{"formula": "MgSnP2", "sg": "I-42d", "xc": "AMSET without the carriers' screening of phonons (r2SCAN's bands fitted to HSE06's, with spin-orbit coupling)", "AMSET-calculated hole mobility μ_h at 600 K [cm2/V·s]": 27, "(S²σ)_max for hole doping (AMSET, T = 600 K) [μW/(cm K²)]": 26.8, "Seebeck coefficient calculated with AMSET at 600 K and a hole concentration of 10¹⁹ cm⁻³ [μV K⁻¹]": 444, "figure of merit zT at 600 K and optimal hole doping, using an assumed value of κ_l": 0.83, "AMSET-calculated p-type mobility at 600 K along the axis with the second-highest mobility [cm2/V·s]": 26, "polar optical phonon scattering rate of holes in the pure crystal at 600 K [per ps]": 80.6}
{"formula": "CdZn3S4", "sg": "Pmn21", "xc": "AMSET without the carriers' screening of phonons (r2SCAN's bands fitted to HSE06's, with spin-orbit coupling)", "AMSET-calculated hole mobility μ_h at 600 K [cm2/V·s]": 6, "(S²σ)_max for hole doping (AMSET, T = 600 K) [μW/(cm K²)]": 10.9, "Seebeck coefficient calculated with AMSET at 600 K and a hole concentration of 10¹⁹ cm⁻³ [μV K⁻¹]": 465, "figure of merit zT at 600 K and optimal hole doping, using an assumed value of κ_l": 0.42, "AMSET-calculated p-type mobility at 600 K along the axis with the second-highest mobility [cm2/V·s]": 6, "polar optical phonon scattering rate of holes in the pure crystal at 600 K [per ps]": 235.4}
{"formula": "Sr4SnN4", "sg": "P-1", "xc": "AMSET without the carriers' screening of phonons (r2SCAN's bands fitted to HSE06's, with spin-orbit coupling)", "AMSET-calculated hole mobility μ_h at 600 K [cm2/V·s]": 1, "(S²σ)_max for hole doping (AMSET, T = 600 K) [μW/(cm K²)]": 2.8, "Seebeck coefficient calculated with AMSET at 600 K and a hole concentration of 10¹⁹ cm⁻³ [μV K⁻¹]": 508, "figure of merit zT at 600 K and optimal hole doping, using an assumed value of κ_l": 0.16, "AMSET-calculated p-type mobility at 600 K along the axis with the second-highest mobility [cm2/V·s]": 1, "polar optical phonon scattering rate of holes in the pure crystal at 600 K [per ps]": 427.8}